Simulation summary

| Crystal | Symmetry | System | Method | Enthalpy of solution of Cu [eV] | Cu dissolution enthalpy under solute-saturated conditions [eV] | ΔV per Cu atom [Å3] | Heat of solution at saturation minus that from the element [eV] |
|---|---|---|---|---|---|---|---|
| Na14Li | P4_2/mnm, #136 | dilute Cu impurity | r2SCAN meta-GGA | 1.09 | 1.15 | -38.9 | 0.07 |